{"compound": "W3Mo5", "space_group": "Im-3m", "method": "DFT (r2SCAN)", "ΔE_hull [meV/atom]": 6, "E_coh [eV/atom]": 6.51, "DOS at the Fermi level [per eV per atom]": 0.47, "unrenormalized Sommerfeld coefficient γ_0 [mJ/(mol K²)]": 8.80, "ρ [g/cc]": 13.6, "E_form (SOC) [eV/atom]": 0.005}
{"compound": "PdPtSn4", "space_group": "P4/mmm", "method": "DFT (r2SCAN)", "ΔE_hull [meV/atom]": 3, "E_coh [eV/atom]": 4.19, "DOS at the Fermi level [per eV per atom]": 0.30, "unrenormalized Sommerfeld coefficient γ_0 [mJ/(mol K²)]": 4.26, "ρ [g/cc]": 9.49, "E_form (SOC) [eV/atom]": -0.369}
{"compound": "Ni2SnIn", "space_group": "P4/mmm", "method": "PBEsol+DMFT", "Sommerfeld parameter γ [mJ/(mol K²)]": 3.020}
{"compound": "ZrPt6Cu", "space_group": "P4/mmm", "method": "DFT (r2SCAN)", "ΔE_hull [meV/atom]": 0.0, "E_coh [eV/atom]": 6.10, "DOS at the Fermi level [per eV per atom]": 0.89, "unrenormalized Sommerfeld coefficient γ_0 [mJ/(mol K²)]": 16.80, "ρ [g/cc]": 17.92, "E_form (SOC) [eV/atom]": -0.611}
{"compound": "MoWCoAl6", "space_group": "P2", "method": "PBEsol+DMFT", "Sommerfeld parameter γ [mJ/(mol K²)]": 13.599}
{"compound": "PrMnGeO5", "space_group": "P-1", "method": "r²SCAN+U", "heat capacity at 50 K and constant volume [J/(mol K)]": 21.6, "heat capacity at 100 K and constant volume [J/(mol K)]": 63.2, "heat capacity at 200 K and constant volume [J/(mol K)]": 120.0, "heat capacity at 298 K and constant volume [J/(mol K)]": 151.2, "heat capacity at 600 K and constant volume [J/(mol K)]": 184.0, "heat capacity at 1000 K and constant volume [J/(mol K)]": 193.6}
{"compound": "La4ScAg3", "space_group": "Pmmm", "method": "DFT (r2SCAN)", "ΔE_hull [meV/atom]": 56, "E_coh [eV/atom]": 3.69, "DOS at the Fermi level [per eV per atom]": 0.95, "unrenormalized Sommerfeld coefficient γ_0 [mJ/(mol K²)]": 17.92, "ρ [g/cc]": 6.74}
{"compound": "Sn2TeSe2", "space_group": "R-3m", "method": "r²SCAN+rVV10", "ΔE_hull [meV/atom]": 53, "E_coh [eV/atom]": 3.30, "DOS at the Fermi level [per eV per atom]": 0.45, "unrenormalized Sommerfeld coefficient γ_0 [mJ/(mol K²)]": 5.30, "ρ [g/cc]": 6.27, "E_form (SOC) [eV/atom]": -0.325}